Simulation summary

Calculations on Cr2YLaO6 (P4/mmm, no. 123) with SevenNet-0 (machine-learned potential) (remark: not the ground state) yield a lowest optical phonon at the zone centre (negative if imaginary) of -155.4 cm⁻¹.